First-principles data

r²SCAN gives AgIBr6 [Fm-3m] a theoretical density of 3.706 g/cm^3, an average nearest-neighbour interatomic distance of 2.712 Å, an a of 10.86 Å and an average distance from the Br site to its first coordination shell of 2.711 Å.
r²SCAN gives MgZnS2 [Pna2_1] a theoretical density of 3.02 g/cm^3, an energy above the convex hull of competing phases of 23 meV atom⁻¹ and a crystal binding energy relative to isolated atoms of 3.58 eV atom⁻¹.
r2SCAN+rVV10 gives Cu2SiSe3 [Cc] a theoretical density of 5.32 g/cm^3, an energy above the convex hull of competing phases of 17 meV atom⁻¹ and a crystal binding energy relative to isolated atoms of 3.87 eV atom⁻¹. In the lab, Cu2SiSe3 (Cc) shows a density of 5.237 g/cm³ (β, monoclinic, X-ray density).
r2SCAN+rVV10 gives Sc2Br3 [C2/m] a theoretical density of 3.94 g/cm^3, an energy above the convex hull of competing phases of -18 meV atom⁻¹ and a crystal binding energy relative to isolated atoms of 4.20 eV atom⁻¹.
r²SCAN gives Rh2FeGa [Cmcm] a theoretical density of 10.24 g/cm^3, a crystal binding energy relative to isolated atoms of 5.10 eV atom⁻¹ and a density of states at the Fermi level of 0.386 per eV per atom.
r²SCAN predicts that In4Se5S [P1] has a theoretical density of 4.97 g/cm^3, an energy above the convex hull of competing phases of 15 meV atom⁻¹ and a crystal binding energy relative to isolated atoms of 3.21 eV atom⁻¹.
r²SCAN gives Sr7Sn3O2 [Cmmm] a theoretical density of 4.88 g/cm^3, an energy above the convex hull of competing phases of 99 meV atom⁻¹, a crystal binding energy relative to isolated atoms of 3.78 eV atom⁻¹ and a density of states at the Fermi level of 0.35 per eV per atom.
HSE predicts that La2Mn6Rh7SbO24 [P-1] has a theoretical density of 7.09 g/cm^3 and an energy above the convex hull of competing phases of 65 meV atom⁻¹.
r2SCAN+rVV10 gives PdC [P-3] a theoretical density of 8.23 g/cm^3, an energy above the convex hull of competing phases of 74 meV atom⁻¹, a crystal binding energy relative to isolated atoms of 6.00 eV atom⁻¹ and a density of states at the Fermi level of 0.68 per eV per atom.
r²SCAN predicts that ScNiGa [C2/m] has a theoretical density of 6.12 g/cm^3, an energy above the convex hull of competing phases of 54 meV atom⁻¹, a crystal binding energy relative to isolated atoms of 4.47 eV atom⁻¹ and a density of states at the Fermi level of 0.61 per eV per atom.
r²SCAN gives Co4Ni4IrCu3 [P-3m1] a theoretical density of 10.55 g/cm^3, an energy above the convex hull of competing phases of 84 meV atom⁻¹, a crystal binding energy relative to isolated atoms of 4.63 eV atom⁻¹ and a density of states at the Fermi level of 0.90 per eV per atom.
r²SCAN predicts that Cu4MgO3 [C2/c] has a theoretical density of 5.61 g/cm^3 and a crystal binding energy relative to isolated atoms of 4.23 eV atom⁻¹.
r2SCAN+rVV10 gives Sc2Zr2C3Cl2 [P-3m1] a theoretical density of 4.49 g/cm^3, an energy above the convex hull of competing phases of 15 meV atom⁻¹, a crystal binding energy relative to isolated atoms of 6.61 eV atom⁻¹ and a density of states at the Fermi level of 0.13 per eV per atom.
r2SCAN+U predicts that CuReO4 [I-4] has a theoretical density of 3.85 g/cm^3 and an energy above the convex hull of competing phases of 34 meV atom⁻¹. Experiment gives CuReO4 (phase not stated) a density of 5.7 g/cm³.
r²SCAN gives Na7Ir8O24 [R3] a theoretical density of 6.88 g/cm^3, an energy above the convex hull of competing phases of 18 meV atom⁻¹ and a crystal binding energy relative to isolated atoms of 4.53 eV atom⁻¹.
r2SCAN+rVV10 predicts that Cd31NbTe24Se8 [Cmm2] has a theoretical density of 5.73 g/cm^3, an energy above the convex hull of competing phases of 47 meV atom⁻¹, a crystal binding energy relative to isolated atoms of 2.56 eV atom⁻¹ and a density of states at the Fermi level of 0.03 per eV per atom.
r²SCAN gives Ba8NiAu2Zn [P2/m] a theoretical density of 4.63 g/cm^3.
r²SCAN predicts that BeAl2O4 [P-3m1] has a theoretical density of 3.68 g/cm^3, an energy above the convex hull of competing phases of 61 meV atom⁻¹ and a crystal binding energy relative to isolated atoms of 6.36 eV atom⁻¹. In experiments on BeAl2O4 (chrysoberyl, Pnma), the density is 3.76 g/cm³ (298 K).
r2SCAN+rVV10 predicts that a-In15.3Si9Sn8.6Mg4.5O62.6 (remark: a learned potential made the glass) has a density (d) of 5.365 g/cm^3, an elastic modulus (E) of 93.834 GPa, a ⟨CN_cation⟩ of 5.218, an average nearest-neighbor bond length of 2.017 Å and an E_form of -2.190 eV atom⁻¹.
r2SCAN+rVV10 gives a-Ga11.4Sn11In8.7Zn8.3O60.6 (remark: a learned potential made the glass) a mass per unit volume of 6.14 g/cm^3.
r²SCAN gives beta-Rb2C2O4 a theoretical density of 3.35 g/cm^3, an energy above the convex hull of competing phases of 29 meV atom⁻¹ and a crystal binding energy relative to isolated atoms of 5.18 eV atom⁻¹.
r²SCAN gives calcite-type ScBO3 a theoretical density of 3.44 g/cm^3, an energy above the convex hull of competing phases of -18 meV atom⁻¹ and a crystal binding energy relative to isolated atoms of 7.02 eV atom⁻¹. Experimentally, it has a density of 3.45 g/cm³ (calcite type).
r²SCAN gives Co2VSb [Fm-3m] a theoretical density of 9.00 g/cm^3, an energy above the convex hull of competing phases of 141 meV atom⁻¹, a crystal binding energy relative to isolated atoms of 4.21 eV atom⁻¹ and a density of states at the Fermi level of 0.63 per eV per atom.
r²SCAN predicts that Re6OsIr [P-3m1] has a theoretical density of 21.48 g/cm^3, an energy above the convex hull of competing phases of 6 meV atom⁻¹, a crystal binding energy relative to isolated atoms of 7.71 eV atom⁻¹ and a density of states at the Fermi level of 0.65 per eV per atom.
r²SCAN gives Ba2Cu [I4/mmm] a theoretical density of 4.648 g/cm^3, an average nearest-neighbour interatomic distance of 3.381 Å, an a of 3.999 Å, a unit-cell parameter c of 15.11 Å and an average distance from the Cu site to its 8 nearest neighbors of 3.381 Å.
r²SCAN predicts that LiSrSb [Pnma] has a theoretical density of 4.35 g/cm^3, an energy above the convex hull of competing phases of -79 meV atom⁻¹ and a crystal binding energy relative to isolated atoms of 3.11 eV atom⁻¹.